First-principles data

formula & symmetry & theory & result \\
\hline
CaNi4Sn6 & I-42m & DFT (r2SCAN) & conventional cell volume 428.4 Å³; number of formula units Z 2 \\
Ag4Cu & P4/mmm & DFT (PBEsol) & conventional cell volume 156.0 Å³; number of formula units Z 2; volume per atom 15.60 Å³ \\
NaIn$_{3}$ & Pm$\bar{3}$m, No. 221 & WC & conventional cell volume (4 atoms) 100.4 Å³; volume per atom 25.10 Å³ \\
Pd$_{5}$AgHg$_{2}$ & P4/mmm, No. 123 & DFT (r2SCAN) & conventional cell volume (Z = 1) 132.0 Å³ \\
HZO & I4$_{1}$/a, No. 88 & DFT (PBE) & conventional cell volume (24 atoms) 273.2 Å³ \\
IrCoSi$_{2}$ & P2$_{1}$, No. 4 & DFT (PBE) & conventional cell volume 98.46 Å³; number of atoms in the cell 8 \\
LiGaS2 & Pna21 & DFT (PBE) & conventional cell volume 329.8 Å³; number of atoms in the cell 16 \\
Sb$_{10}$Te$_{3}$ & R$\bar{3}$m, No. 166 & rev-vdW-DF2 & conventional cell volume (hexagonal axes) 1236 Å³; number of atoms in the cell 39 \\
Rb$_{3}$Cr$_{3}$Se$_{5}$S & Cm, No. 8 & MACE-MPA-0 (machine-learned potential) & conventional cell volume 592.3 Å³; number of formula units Z 2; volume per atom 24.68 Å³ \\
NbO & Pm-3m & DFT (PBEsol) & conventional cell volume 73.50 Å³; number of formula units Z 3 \\
ZrTaP & Pnma, No. 62 & DFT (r2SCAN) & conventional cell volume 203.5 Å³; number of atoms in the cell 12; volume per atom 16.96 Å³ \\
K$_{6}$Li$_{4}$Ba$_{5}$Mg$_{5}$H$_{30}$ & R$\bar{3}$m, No. 166 & DFT (r2SCAN) & conventional cell volume (hexagonal axes, 150 atoms) 2122 Å³ \\